Calculated properties

BaSm2CuO5 (Pnma) was studied in GGA-PBE, where its unit cell volume equals 533.2 Å³ and its number of atoms in the cell equals 36.

Within r²SCAN, ordered Sn0.6Ge0.4 (I-4) is found to have a unit cell volume of 600.4 Å³ and a number of atoms in the cell of 20.

Within HSE06+D3(BJ), MoNbS2Se2 (Amm2) is found to have a unit cell volume (12 atoms) of 221.7 Å³.

Within GGA-PBEsol, Li2BaGeO4 (I-42m) is found to have a unit cell volume of 205.0 Å³ and a number of formula units Z of 2.